First-principles data

| crystal | symmetry | theory | remark | result |
|---|---|---|---|---|
| lithium lanthanum ruthenium oxide (LiLa₂RuO₆) | C2/m | DFT (LDA) | not the ground state | magnetic moment 2.98 μB per formula unit |
| niobium oxide (Nb₂O₅) | P2 | DFT-HSE06 | - | net moment per formula unit 0.00 μB |
| TiAg intermetallic | Pmma | DFT-HSE06 | another spin order may be lower | net magnetic moment 1.50 μB/formula unit |
| lithium uranium oxide (LiUO₃) | R3̄c | DFT-r2SCAN | another spin order may be lower | net moment 1.0 μB/formula unit |